With r2SCAN+rVV10, we obtain for C4H6HgN8S2 in P21/c a conduction-band effective mass of 3.50 m_0.
Calculations on Li$_6$VSbO$_8$ in P2 with LDA (remark: doubtful) yield a conduction-band effective mass of 2.54 m_0.
Calculations on HgGa4As4S in I-4 (carriers: electrons) with HSE06 with spin-orbit coupling where it matters, over all directions yield a conduction-band effective mass of 0.07 m_0.
Calculations on Ag$_6$AsPO$_8$ in R3 (ε$_{biax}$ = -4.5% in the (10-10) plane, all other strains zero) with PBEsol yield a conduction-band effective mass of 0.82 m_0.